Calculated properties

r2SCAN meta-GGA run on tetragonal AgGeHgKS4 in I-4, no. 82 finished: formation energy = -0.60 eV/atom